Calculations on C4H8N10O6 (P2_1/c, no. 14) with r²SCAN+rVV10 yield an energy separation between the two highest valence bands of 0.00 eV.
With r2SCAN meta-GGA, we obtain for SmTiO3Cl (C2/m, no. 12) an energy separation between the two highest valence bands of 0.02 eV.
With r2SCAN meta-GGA, we obtain for Sr2InTaO6 (I4/m, no. 87) an energy separation between the two highest valence bands of 0.00 eV.
With r2SCAN meta-GGA, we obtain for BaSnB12 (Fm-3m) an energy separation between the two highest valence bands of 1.00 eV.
With r²SCAN+rVV10, we obtain for C20H13ClS (P-1, no. 2) an energy separation between the two highest valence bands of 0.00 eV.
Calculations on MoSeS3Cl (P-1) with r²SCAN+rVV10 yield an energy separation between the two highest valence bands of 0.15 eV.
Calculations on CaSn4Te5 (I4/mmm) with r²SCAN+rVV10 yield an energy separation between the two highest valence bands of 0.19 eV.
With r²SCAN+rVV10, we obtain for C6H6N2OS2 (P2_1, no. 4) an energy separation between the two highest valence bands of 0.10 eV.
With r²SCAN+rVV10, we obtain for Na8As2Se (C2/m, no. 12) an energy separation between the two highest valence bands of 0.11 eV.
With r²SCAN+rVV10, we obtain for PbLa2Br2 (P-3m1, no. 164) an energy separation between the two highest valence bands of 0.00 eV.
With r²SCAN+rVV10, we obtain for FrCdP (P4/nmm, no. 129) an energy separation between the two highest valence bands of 0.00 eV.
Calculations on Ca2MgF6 (P4_2/mnm, no. 136) with r2SCAN meta-GGA yield an energy separation between the two highest valence bands of 0.00 eV.
With r2SCAN meta-GGA, we obtain for SmTmS3 (Pnma, no. 62) an energy separation between the two highest valence bands of 0.00 eV.
With r²SCAN+rVV10, we obtain for YAgSn2Se4 (P2/m, no. 10) an energy separation between the two highest valence bands of 0.98 eV.
Calculations on C10H8Cu2N8 (P2_1/c, no. 14) with r²SCAN+rVV10 yield an energy separation between the two highest valence bands of 0.00 eV.
Calculations on LiGaCl4 (lithium tetrachlorogallate) (P2_1/c, no. 14) with r2SCAN meta-GGA yield an energy separation between the two highest valence bands of 0.00 eV.
Calculations on PtGeO4 (P2/m, no. 10) with r2SCAN meta-GGA yield an energy separation between the two highest valence bands of 1.01 eV.
With r2SCAN meta-GGA, we obtain for K5Zr2F13 (C2/m, no. 12) an energy separation between the two highest valence bands of 0.00 eV.
Calculations on BaTm2S4 (Pnma) with r²SCAN+rVV10 yield an energy separation between the two highest valence bands of 0.03 eV.
Calculations on Na2HgO2 (I4/mmm) with r2SCAN meta-GGA yield an energy separation between the two highest valence bands of 0.00 eV.
With r2SCAN meta-GGA, we obtain for NaPrP2S6 (P2_1/c, no. 14) an energy separation between the two highest valence bands of 0.00 eV.
Calculations on Sc(HPO4)(H2PO4)·H2O (P2_1/c, no. 14) with r2SCAN meta-GGA yield an energy separation between the two highest valence bands of 0.00 eV.
Calculations on LiAgC2 (P-6m2, no. 187) with r2SCAN meta-GGA yield an energy separation between the two highest valence bands of 2.00 eV.
With r²SCAN+rVV10, we obtain for Y2CuScTe5 (Cmc21) an energy separation between the two highest valence bands of 0.31 eV.
Calculations on K2AgCdBr5 (Cmc2_1, no. 36) with r²SCAN+rVV10 yield an energy separation between the two highest valence bands of 0.00 eV.
With r2SCAN meta-GGA, we obtain for Li3BiS3 (R-3, no. 148) an energy separation between the two highest valence bands of 0.62 eV.
With r2SCAN meta-GGA, we obtain for Ba2Sr5B4S13 (C2/c, no. 15) an energy separation between the two highest valence bands of 0.00 eV.
With r²SCAN+rVV10, we obtain for Na3Ho2SbSe6 (C2/m, no. 12) an energy separation between the two highest valence bands of 0.47 eV.
Calculations on K3NpO4(OH)2 (Pccn, no. 56) with r2SCAN meta-GGA yield an energy separation between the two highest valence bands of 0.00 eV.
Calculations on Li3NdY2Se6 (C2/m, no. 12) with r2SCAN meta-GGA yield an energy separation between the two highest valence bands of 0.08 eV.
With r2SCAN meta-GGA, we obtain for KRhO2 (P6_3/mmc, no. 194) an energy separation between the two highest valence bands of 0.00 eV.
With r²SCAN+rVV10, we obtain for TlSrVS4 (P2_1/m, no. 11) an energy separation between the two highest valence bands of 0.05 eV.